First-principles data

formula; space group; method; result
Y-Ag-Ga compound Y3AgGa12; P4/mmm; DFT (r2SCAN); "Y 4d PDOS at EF (states/eV/Y atom) 0.39; Ag 4d PDOS at EF (states/eV/Ag atom) 0.057; Ga 4s PDOS at EF (states/eV/Ga atom) 0.080; Ga 4p PDOS at EF (states/eV/Ga atom) 0.21"
CsCe2S4; Pnma; r2SCAN+rVV10; "Ce 5d PDOS at EF (states/eV/Ce atom) 0.010; Ce 4f PDOS at EF (states/eV/Ce atom) 5.54; S 3p PDOS at EF (states/eV/S atom) 0.013"
Zr-Ni-Cu compound Zr4NiCu; I422; DFT (r2SCAN); "Zr 4d PDOS at EF (states/eV/Zr atom) 1.04; Ni 3d PDOS at EF (states/eV/Ni atom) 0.36; Cu 3d PDOS at EF (states/eV/Cu atom) 0.11"
nickel manganese sulfide (Ni2MnS4); Imma; DFT (r2SCAN); "Ni 3d PDOS at EF (states/eV/Ni atom) 0.58; Mn 3d PDOS at EF (states/eV/Mn atom) 0.18; S 3p PDOS at EF (states/eV/S atom) 0.29"
Ca-Y-Mg compound CaY4Mg5; P4/mmm; DFT (r2SCAN); "Ca 3d PDOS at EF (states/eV/Ca atom) 0.76; Y 4d PDOS at EF (states/eV/Y atom) 1.28"
La-Ni-Ga compound LaNi2Ga2; I4/mmm; DFT (r2SCAN); "La 5d PDOS at EF (states/eV/La atom) 1.07; La 4f PDOS at EF (states/eV/La atom) 0.095; Ni 3d PDOS at EF (states/eV/Ni atom) 0.75; Ga 4s PDOS at EF (states/eV/Ga atom) 0.057; Ga 4p PDOS at EF (states/eV/Ga atom) 0.65"
Ni-Ir-Cu compound Ni2Ir2Cu; P-1; DFT (r2SCAN); "Ni 3d PDOS at EF (states/eV/Ni atom) 1.03; Ir 5d PDOS at EF (states/eV/Ir atom) 1.20; Cu 3d PDOS at EF (states/eV/Cu atom) 0.22"
Ca-Sc-Pt compound CaScPt; P4/nmm; DFT (r2SCAN); "Ca 3d PDOS at EF (states/eV/Ca atom) 0.63; Sc 3d PDOS at EF (states/eV/Sc atom) 1.32; Pt 5d PDOS at EF (states/eV/Pt atom) 0.14"
Mg-Hf-Zn-In compound MgHfZnIn; Pmmm; DFT (r2SCAN); "Hf 5d PDOS at EF (states/eV/Hf atom) 0.87; Zn 3d PDOS at EF (states/eV/Zn atom) 0.009; In 5s PDOS at EF (states/eV/In atom) 0.006; In 5p PDOS at EF (states/eV/In atom) 0.17"
Y-Hf-Pt compound YHfPt; P4/nmm; DFT (r2SCAN); "Y 4d PDOS at EF (states/eV/Y atom) 1.25; Hf 5d PDOS at EF (states/eV/Hf atom) 0.76; Pt 5d PDOS at EF (states/eV/Pt atom) 0.15"
IrZn2Al; I4/mmm; DFT (r2SCAN); "Ir 5d PDOS at EF (states/eV/Ir atom) 0.33; Zn 3d PDOS at EF (states/eV/Zn atom) 0.008; Al 3p PDOS at EF (states/eV/Al atom) 0.25"
YRu2GeSi; I4mm; DFT (r2SCAN); "Y 4d PDOS at EF (states/eV/Y atom) 0.50; Ru 4d PDOS at EF (states/eV/Ru atom) 0.53; Ge 4s PDOS at EF (states/eV/Ge atom) 0.027; Ge 4p PDOS at EF (states/eV/Ge atom) 0.18; Si 3p PDOS at EF (states/eV/Si atom) 0.15"
K2Pa2PuSe6; C2/m; r2SCAN+rVV10; "Pa 6d PDOS at EF (states/eV/Pa atom) 0.24; Pa 5f PDOS at EF (states/eV/Pa atom) 1.00; Pu 6d PDOS at EF (states/eV/Pu atom) 0.17; Pu 5f PDOS at EF (states/eV/Pu atom) 1.14; Se 4p PDOS at EF (states/eV/Se atom) 0.020"
nickel copper silicide (NiCuSi); P6_3/mmc; DFT (r2SCAN); "Ni 3d PDOS at EF (states/eV/Ni atom) 0.24; Cu 3d PDOS at EF (states/eV/Cu atom) 0.075; Si 3p PDOS at EF (states/eV/Si atom) 0.23"
MnNi9Si2; P4/mmm; DFT (r2SCAN); "Mn 3d PDOS at EF (states/eV/Mn atom) 0.22; Ni 3d PDOS at EF (states/eV/Ni atom) 0.71; Si 3p PDOS at EF (states/eV/Si atom) 0.20"
Zr2Al3; Fdd2; DFT (r2SCAN); "Zr 4d PDOS at EF (states/eV/Zr atom) 0.91; Al 3p PDOS at EF (states/eV/Al atom) 0.16"